First-principles data

compound; space group; system; theory; remark; result
triclinic ordered In₀.₅Ga₁.₅O₃; P-1; Dy substituting for In; r2SCAN with HSE06 band edges; -; "number of unpaired non-4f electrons (q = +1) 1; number of unpaired non-4f electrons (q = 0) 0.00"
Ca4TiN4; P-1; Sm on Ca's site, site 2i at 0.27 0.52 0.93; r2SCAN with HSE06 band edges; -; "number of unpaired non-4f electrons (q = +1) 0.00; number of unpaired non-4f electrons (q = 0) 1"
TmAcWO6; P312; W on Tm's site; r2SCAN with HSE06 band edges; further charges may be stable; "number of unpaired non-4f electrons (q = +3) 0.00; number of unpaired non-4f electrons (q = +2) 1; number of unpaired non-4f electrons (q = +1) 0.00; number of unpaired non-4f electrons (q = 0) 1; number of unpaired non-4f electrons (q = -2) 1"
O12P4RbTm; P2_1/c; V_Tm; r2SCAN with HSE06 band edges; further charges may be stable; "number of unpaired non-4f electrons (q = -1) 0.00; number of unpaired non-4f electrons (q = -2) 1; number of unpaired non-4f electrons (q = -3) 0.00"
Na3NdSc2Te6; C2/m; Zr on Nd's site; r2SCAN+rVV10 with HSE06 band edges; -; "number of unpaired non-4f electrons (q = +1) 0.00; number of unpaired non-4f electrons (q = 0) 1; number of unpaired non-4f electrons (q = -1) 2"
LaTmO3; Pnma; Zr on Tm's site; r2SCAN with HSE06 band edges; -; "number of unpaired non-4f electrons (q = +1) 0.00; number of unpaired non-4f electrons (q = 0) 1; number of unpaired non-4f electrons (q = -1) 2; number of unpaired non-4f electrons (q = -2) 1"